Simulation summary

| crystal | space group | system | theory | remark | result |
|---|---|---|---|---|---|
| SrB4O7 | Pmn2_1 | - | r2SCAN + spin-orbit coupling | - | hole-band spin splitting 0.00 meV; spin-splitting energy ΔE (CB) 0.00 meV |
| Sr2CaBN3 | P4/mmm | N_{B} center, in the growth regime where the defect forms most readily | r2SCAN with HSE06 band edges | further charges may be stable | defect formation energy E^f for a mid-gap Fermi level 1.79 eV |
| CuAu5 | Amm2 | - | r2SCAN | - | principal component of the electric field gradient at the copper site -1.11 ×10²¹ V/m²; (Vxx − Vyy)/Vzz at the Cu site 0.36; size of the Cu NMR quadrupolar coupling CQ 5.88 MHz; highest Cu NQR frequency 3.01 MHz |
| amorphous Ge35As30Se35 (at.%) | - | - | r2SCAN+rVV10 | a learned potential made the glass; its conductivities tend to be high | amorphous limit of thermal conductivity (Cahill–Pohl) at 300 K 0.37 W/(m·K); κ_min (Cahill-Pohl, high-T limit) 0.38 W/(m·K); longitudinal acoustic (LA) sound velocity vLA 2.86 km s⁻¹; S-wave velocity 1.60 km s⁻¹ |
| Bi12SnO20 | I23 | Sn_{Bi} center, in the growth regime where the defect forms most readily | r2SCAN with HSE06 band edges | - | defect formation energy E^f for a mid-gap Fermi level 1.24 eV |
| Cs2UO2Cl4 | C2/m | - | r2SCAN+rVV10 | - | average net Bader charge per Cs atom 0.88 e; average net Bader charge per U atom 2.87 e; average net Bader charge per O atom -0.94 e; average net Bader charge per Cl atom -0.69 e |
| Sc8NiZn2 | C2/m | - | r2SCAN | - | volume scaling exponent of the magnetic moment 0.84; bulk modulus of elasticity 69.7 GPa |
| Sr2MgPt4Ga3 | P-4m2 | - | r2SCAN | - | minimum Pt–Ga interatomic distance 2.54 angstrom; minimum Mg–Pt interatomic distance 2.63 angstrom; minimum Sr–Pt interatomic distance 3.25 angstrom |
| Cs2Ca2US6 | C2/m | - | r2SCAN+rVV10 | - | principal component of the electric field gradient at the cesium site -12.9 ×10²¹ V/m²; (Vxx − Vyy)/Vzz at the Cs site 0.22; size of the Cs NMR quadrupolar coupling CQ 1.07 MHz; highest Cs NQR frequency 0.228 MHz; principal component of the electric field gradient at the calcium site 1.06 ×10²¹ V/m²; (Vxx − Vyy)/Vzz at the Ca site 0.11 |
| K2CdSnS4 | C2 | (100) surface, 14.2 Å film | HSE06 | - | surface energy 0.23 J/m² |
| Y4HfZrN6 | C2/m | -2.4% biaxial strain in the (001) plane | r2SCAN | - | lowest ω_opt(Γ) (< 0 if imaginary) 129.9 1/cm |
| ZnIn2SiAs4 | I-42m | - | r2SCAN+rVV10 | - | magnetic moment per atom 0.00 μB per atom |
| RuRh3Al4 | P4/mmm | - | AM05 | - | ΔEf -1.00 eV per atom |
| Cs2CeAcS4 | P2/m | - | r2SCAN+rVV10 | - | me* at 16° from the ab-plane normal 0.99 mₑ; effective electron mass in the b direction 1.0 mₑ; electron effective mass at 16° from the a axis 1.2 mₑ |
| Fe3VSe4 | P-4 | - | r2SCAN | without LO-TO splitting | highest optical phonon frequency at Γ 321 1/cm |
| C24H26N2O2Si2 | P-1 | - | r2SCAN+rVV10 | - | n-type DOS effective mass 6.6 mₑ; effective density of states at the conduction band edge at 300 K 4.2e+20 per cm³; energy distance from the lowest conduction band to the next 0.89 eV; mh* 3.2 mₑ; DOS effective mass m*_DOS (holes) 3.1 mₑ; effective density of states at the valence band edge at 300 K 1.4e+20 per cm³ |